Computed values

## tetragonal Sc₂O₂Te (space group I4/mmm)
DFT-PBEsol results
cell volume (10 atoms): 158.5 Å³